TiNiSi-type MnCoGe; DFT-r2SCAN; vib. entropy (50 K) 6.0 J/(mol K); vib. entropy (100 K) 24.6 J/(mol K); vib. entropy (200 K) 60.9 J/(mol K); vib. entropy (298 K) 87.3 J/(mol K); vib. entropy (600 K) 137.1 J/(mol K); vib. entropy (1000 K) 174.9 J/(mol K)
Ba2Au3Ga6 in P-62m, no. 189; DFT-r2SCAN; E above hull 65 meV per atom; cohesive energy 3.36 eV/atom; DOS at the Fermi level 0.47 per eV per atom; unenhanced Sommerfeld coefficient γ 12.3 mJ/(mol K²); mass per unit volume 8.44 g/cm3; ΔE_f with SOC -0.526 eV/atom
W3Ta2TiAl2 in Pm, no. 6; PBEsol+DMFT; electronic specific-heat coefficient γ 19.192 mJ/(mol K²)
TaNb2Au in P4mm, no. 99; DFT-r2SCAN; E above hull 62 meV per atom; cohesive energy 6.13 eV/atom; DOS at the Fermi level 0.82 per eV per atom; unenhanced Sommerfeld coefficient γ 7.72 mJ/(mol K²); mass per unit volume 13.16 g/cm3; ΔE_f with SOC -0.094 eV/atom
SrMg2Pd in Cmcm, no. 63; DFT-r2SCAN; vib. entropy (50 K) 20.0 J/(mol K); vib. entropy (100 K) 58.0 J/(mol K); vib. entropy (200 K) 114.4 J/(mol K); vib. entropy (298 K) 151.6 J/(mol K); vib. entropy (600 K) 219.6 J/(mol K); vib. entropy (1000 K) 270.4 J/(mol K)
Ta2Mo3C2N3 in P3m1, no. 156; PBEsol+DMFT; electronic specific-heat coefficient γ 5.14 mJ/(mol K²)
CoNi2Sb8 in P-1, no. 2; PBEsol+DMFT; electronic specific-heat coefficient γ 13.09 mJ/(mol K²)
B20 chromium monosilicide (CrSi), (110) biaxial strain, ε = -1.5%; PBEsol+DMFT; electronic specific-heat coefficient γ 8.582 mJ/(mol K²)
Nb3CN2 in Cm, no. 8; PBEsol+DMFT; electronic specific-heat coefficient γ 6.546 mJ/(mol K²)
Lu3PSe2 in P-3m1, no. 164; DFT-r2SCAN; E above hull 27 meV per atom; cohesive energy 5.42 eV/atom; DOS at the Fermi level 0.34 per eV per atom; unenhanced Sommerfeld coefficient γ 4.86 mJ/(mol K²); mass per unit volume 9.08 g/cm3
LaCu3Pd4O12 in Im-3, no. 204; r2SCAN+U; E above hull 0.0 meV per atom; DOS at the Fermi level 0.24 per eV per atom; unenhanced Sommerfeld coefficient γ 11.2 mJ/(mol K²); mass per unit volume 7.34 g/cm3
Rb2Pa2PuTe6 in C2/m, no. 12; r2SCAN+rVV10; E above hull 19 meV per atom; cohesive energy 4.33 eV/atom; DOS at the Fermi level 0.52 per eV per atom; unenhanced Sommerfeld coefficient γ 13.4 mJ/(mol K²); mass per unit volume 6.01 g/cm3; ΔE_f with SOC -1.209 eV/atom
FePdAl2 in P4/mmm, no. 123; PBEsol+DMFT; electronic specific-heat coefficient γ 2.724 mJ/(mol K²)
ScZrRuIr in F-43m, no. 216; PBEsol+DMFT; electronic specific-heat coefficient γ 3.768 mJ/(mol K²)
MgZrRhAl in F-43m, no. 216; DFT-r2SCAN; C_V,m at 50 K 18.8 J/(mol K); C_V,m at 100 K 50.8 J/(mol K); C_V,m at 200 K 80.8 J/(mol K); C_V,m at 298 K 90.4 J/(mol K); C_V,m at 600 K 97.2 J/(mol K); C_V,m at 1000 K 98.8 J/(mol K)
hexagonal GST-147 (GeSb4Te7); r2SCAN+rVV10; C_V,m at 50 K 178 J/(mol K); C_V,m at 100 K 258 J/(mol K); C_V,m at 200 K 288 J/(mol K); C_V,m at 298 K 294 J/(mol K); C_V,m at 600 K 298 J/(mol K); C_V,m at 1000 K 299 J/(mol K)
ZrNi5As in P4/mmm, no. 123; PBEsol+DMFT; electronic specific-heat coefficient γ 12.124 mJ/(mol K²)
Mo2AlC in R-3m, no. 166; PBEsol+DMFT; electronic specific-heat coefficient γ 13.716 mJ/(mol K²)
Sr2LaF8 in Immm; DFT-r2SCAN; C_V,m at 50 K 55 J/(mol K); C_V,m at 100 K 141 J/(mol K); C_V,m at 200 K 222 J/(mol K); C_V,m at 298 K 249 J/(mol K); C_V,m at 600 K 267 J/(mol K); C_V,m at 1000 K 272 J/(mol K)
Ag2NiGeSe4 in Pmn21; PBEsol+DMFT; electronic specific-heat coefficient γ 22.328 mJ/(mol K²)
NiSn in P21/m, on the lattice of CuSn; PBEsol+DMFT; electronic specific-heat coefficient γ 3.884 mJ/(mol K²)
Zr2N2S in P63/mmc, no. 194; DFT-r2SCAN; C_V,m at 50 K 10.5 J/(mol K); C_V,m at 100 K 38.5 J/(mol K); C_V,m at 200 K 77.0 J/(mol K); C_V,m at 298 K 96.5 J/(mol K); C_V,m at 600 K 116.0 J/(mol K); C_V,m at 1000 K 121.5 J/(mol K)
VPt4Zn3 in P4/mmm, no. 123; DFT-r2SCAN; E above hull 9 meV per atom; cohesive energy 4.61 eV/atom; DOS at the Fermi level 0.35 per eV per atom; unenhanced Sommerfeld coefficient γ 6.64 mJ/(mol K²); mass per unit volume 14.97 g/cm3; ΔE_f with SOC -0.609 eV/atom
BiThTe in P4/nmm, no. 129; r2SCAN+rVV10; E above hull 0.0 meV per atom; cohesive energy 4.89 eV/atom; DOS at the Fermi level 0.48 per eV per atom; unenhanced Sommerfeld coefficient γ 3.39 mJ/(mol K²); mass per unit volume 10.13 g/cm3; ΔE_f with SOC -1.074 eV/atom
Au6AlBi in P4/mmm, no. 123; DFT-r2SCAN; E above hull 47 meV per atom; cohesive energy 3.39 eV/atom; DOS at the Fermi level 0.34 per eV per atom; unenhanced Sommerfeld coefficient γ 6.32 mJ/(mol K²); mass per unit volume 14.61 g/cm3; ΔE_f with SOC -0.085 eV/atom
Cu2CdSnTe2Se2 in Fmm2, no. 42; r2SCAN+rVV10; C_V,m at 50 K 88.0 J/(mol K); C_V,m at 100 K 150.4 J/(mol K); C_V,m at 200 K 184.8 J/(mol K); C_V,m at 298 K 192.8 J/(mol K); C_V,m at 600 K 197.6 J/(mol K); C_V,m at 1000 K 199.2 J/(mol K)
hexagonal nickel(II) sulfide (NiS); PBEsol+DMFT; electronic specific-heat coefficient γ 4.010 mJ/(mol K²) [lab value: Sommerfeld coefficient 6 mJ/(mol K²) (NiAs type, approximate, metallic high-temperature or high-pressure phase)]
Cr4Cu2CN in Pmm2, no. 25, -0.75% uniaxial deformation along [001]; PBEsol+DMFT; electronic specific-heat coefficient γ 22.040 mJ/(mol K²)
La2Pd4ZnGa3 in P-4m2; DFT-r2SCAN; E above hull 0.0 meV per atom; cohesive energy 4.25 eV/atom; DOS at the Fermi level 0.65 per eV per atom; unenhanced Sommerfeld coefficient γ 15.4 mJ/(mol K²); mass per unit volume 8.31 g/cm3
Mg6CuAu5 in Cmmm, no. 65; DFT-r2SCAN; E above hull 16 meV per atom; cohesive energy 3.13 eV/atom; DOS at the Fermi level 0.26 per eV per atom; unenhanced Sommerfeld coefficient γ 7.4 mJ/(mol K²); mass per unit volume 9.64 g/cm3; ΔE_f with SOC -0.531 eV/atom
C11b FeAl2; PET-OMAD-S (machine-learned potential); directionally averaged linear coefficient of thermal expansion (CTE) at room temperature 11.11 ppm/K; Gruneisen gamma at room temperature 1.722; C_p(300 K) 65.07 J/(mol K); entropy S at T = 298.15 K 62.82 J/(mol K) [lab value: FeAl2 (phase not stated): linear thermal expansion coefficient 11.2 10⁻⁶/K (293 K)]
Sc4Zn2GaAl in R-3m, no. 166; DFT-r2SCAN; E above hull 0.0 meV per atom; cohesive energy 3.69 eV/atom; DOS at the Fermi level 0.61 per eV per atom; unenhanced Sommerfeld coefficient γ 11.52 mJ/(mol K²); mass per unit volume 4.52 g/cm3